Calculated properties

Within PBEsol, on the structure from r2SCAN+U, of the electrons alone, at long wavelengths, CrVO₄-III is found to have a refractive index calculated with the PBEsol functional of 2.641 and a birefringence at the GGA-PBEsol level of 0.193.